Simulation summary

TiOsCoGa (F-43m, cubic) was studied in PBEsol+DMFT, where its electronic heat capacity coefficient γ equals 1.596 mJ/(mol K²).
Within PBEsol+DMFT, ReFeGe (P63/mmc) is found to have an electronic heat capacity coefficient γ of 16.467 mJ/(mol K²).
Within PBEsol+DMFT, SrRuSi3 (I4mm, tetragonal) is found to have an electronic heat capacity coefficient γ of 5.125 mJ/(mol K²).
Within PBEsol+DMFT, CuTiS3 (P21/m, monoclinic) is found to have an electronic heat capacity coefficient γ of 3.895 mJ/(mol K²).
PdAgCuSe4 (Imma, orthorhombic) was studied in PBEsol+DMFT, where its electronic heat capacity coefficient γ equals 9.828 mJ/(mol K²).
MgZrIrCo (F-43m, cubic) was studied in PBEsol+DMFT, where its electronic heat capacity coefficient γ equals 2.788 mJ/(mol K²).
the V2Ni3 (001) surface (Cmcm, orthorhombic) (4.1 Å thin film) was studied in PBEsol+DMFT, where its electronic heat capacity coefficient γ equals 37.305 mJ/(mol K²).
Within PBEsol+DMFT, Ti6C3N2 (C2/m, monoclinic) is found to have an electronic heat capacity coefficient γ of 10.60 mJ/(mol K²).